Computed values

| formula | symmetry | method | magnetic moment per formula unit [μB] |
|---|---|---|---|
| Ba2Mg4Cu11 | P-3m1 | DFT (r2SCAN) | 0.00 |